Task: estimate the r2SCAN+rVV10 result for C7H9NO (Pc, No. 7).
Answer: ratio of bulk to shear moduli (K/G) 1.67, speed of sound (longitudinal) 4.14 km/s, shear-wave speed cs 2.39 km/s, average acoustic velocity 2.66 km/s, T_Debye 389 K and κ_min 1.2 W/m-K

Task: estimate the r2SCAN+U result for W2Y2O7 (C2/m, No. 12).
Answer: ratio of bulk to shear moduli (K/G) 2.03, speed of sound (longitudinal) 6.35 km/s, shear-wave speed cs 3.46 km/s, average acoustic velocity 3.86 km/s, T_Debye 496 K and κ_min 1.4 W/m-K

Q: What does r²SCAN give for ZrV2O7 (Pa-3)?
A: The ratio of bulk to shear moduli (K/G) is 2.39, the speed of sound (longitudinal) is 6.46 km/s, the shear-wave speed cs is 3.34 km/s, the average acoustic velocity is 3.74 km/s, the T_Debye is 428 K and the κ_min is 1.1 W/m-K.

Task: estimate the r²SCAN result for DyAsTe (Pnma, No. 62).
Answer: ratio of bulk to shear moduli (K/G) 1.49, speed of sound (longitudinal) 4.08 km/s, shear-wave speed cs 2.43 km/s, average acoustic velocity 2.69 km/s, T_Debye 273 K and κ_min 0.58 W/m-K